Within r²SCAN+rVV10, Cs2Pb2Se2Te [#12] is found to have a conventional cell volume of 539.3 Å³, a number of atoms in the cell of 14 and a volume per atom of 38.52 Å³.

Within DFT (r2SCAN), Bi2Ir2O7 [Fd-3m] is found to have a conventional cell volume (Z = 8) of 1104 Å³.

Within DFT (r2SCAN), AlC4NSi4 [#36] is found to have a conventional cell volume (120 atoms) of 1243 Å³ and a volume per atom of 10.36 Å³.

Within hybrid DFT (HSE06), Ag3Ga2 [#12] is found to have a conventional cell volume (10 atoms) of 184.0 Å³.

AgSn3Sr [#107] was studied in vdW-DF, where its conventional cell volume (10 atoms) equals 310.4 Å³.

Within r²SCAN+U, Cs3CoF5 [I4/mcm] is found to have a conventional cell volume (Z = 4) of 803.9 Å³.

O6Si2Sn [#5] was studied in rigid-ion Morse (force field), where its conventional cell volume (Z = 2) equals 266.8 Å³ and its volume per atom equals 14.82 Å³.

Within DFT (r2SCAN), Ag3Mg2O6Pt [#12] is found to have a conventional cell volume of 299.8 Å³ and a number of atoms in the cell of 24.

Within rVV10, C2N4O4Te3 [#15] is found to have a conventional cell volume of 899.4 Å³ and a number of atoms in the cell of 52.

Within DFT (r2SCAN), CuFeF6 [R-3] is found to have a conventional cell volume (hexagonal axes) of 273.8 Å³, a number of atoms in the cell of 24 and a volume per atom of 11.41 Å³.

Within DFT (r2SCAN), Al3BP4 [#38] is found to have a conventional cell volume (16 atoms) of 292.4 Å³.

Ge2Hf [#63] was studied in HSEsol+SOC, where its conventional cell volume (12 atoms) equals 207.6 Å³ and its volume per atom equals 17.30 Å³.

Within DFT (r2SCAN), Fe3LiO8Os [#8] is found to have a conventional cell volume of 298.2 Å³ and a number of formula units Z of 2.

Ga4P3N [Pm-3m] was studied in LAK, where its conventional cell volume (Z = 1) equals 123.7 Å³.

BaGe2Pd4Sr [#187] was studied in DFT (r2SCAN), where its conventional cell volume (8 atoms) equals 181.0 Å³.

Mo5P4 [#87] was studied in DFT-PBE, where its conventional cell volume (18 atoms) equals 283.9 Å³ and its volume per atom equals 15.77 Å³.

Si3GeSn2 [P3m1] was studied in hybrid DFT (HSE06), where its conventional cell volume (6 atoms) equals 151.0 Å³ and its volume per atom equals 25.17 Å³.

Within DFT (r2SCAN), TiV2 [#139] is found to have a conventional cell volume (6 atoms) of 87.59 Å³.

Within DFT (r2SCAN), NiGaAl [F-43m] is found to have a conventional cell volume (Z = 4) of 177.7 Å³.

Within PET-OMAD-S (machine-learned potential), BCaGeH [#156] is found to have a conventional cell volume of 51.50 Å³, a number of atoms in the cell of 4 and a volume per atom of 12.87 Å³.

BiInPd2Sb2 [#160] was studied in DFT-PBE, where its conventional cell volume (hexagonal axes, 18 atoms) equals 441.0 Å³.

Within DFT (r2SCAN), Co4O8Rb [#87] is found to have a conventional cell volume of 257.1 Å³ and a number of atoms in the cell of 26.

Se3SiTl2 [#2] was studied in DFT-PBEsol, where its conventional cell volume (Z = 2) equals 334.8 Å³.

Within hybrid DFT (HSE06), Cu3S3TaTe [#160] is found to have a conventional cell volume (hexagonal axes, 24 atoms) of 550.6 Å³.

Al7NP6 [I-4m2] was studied in DFT-PBEsol, where its conventional cell volume (28 atoms) equals 520.9 Å³ and its volume per atom equals 18.60 Å³.

InO4W [#31] was studied in DFT (r2SCAN), where its conventional cell volume equals 1229 Å³ and its number of atoms in the cell equals 72.

MgS3Si [#148] was studied in mBEEF, where its conventional cell volume (hexagonal axes) equals 529.4 Å³ and its number of atoms in the cell equals 30.

LaPt3Sb3Y2 [#156] was studied in DFT (r2SCAN), where its conventional cell volume (9 atoms) equals 223.1 Å³ and its volume per atom equals 24.79 Å³.

Nb5Ga4 [P63/mcm] was studied in DFT (r2SCAN), where its conventional cell volume equals 298.3 Å³ and its number of atoms in the cell equals 18.

Within optB86b-vdW, BrCsK8 [#156] is found to have a conventional cell volume of 663.7 Å³, a number of atoms in the cell of 10 and a volume per atom of 66.37 Å³.

Within DFT (r2SCAN), Ba2SrPb3O9 [Pm] (remark: doubtful) is found to have a conventional cell volume (15 atoms) of 234.7 Å³ and a volume per atom of 15.65 Å³.

Cu4O10Sc5 [#12] was studied in DFT-PBE, where its conventional cell volume (38 atoms) equals 520.6 Å³ and its volume per atom equals 13.70 Å³.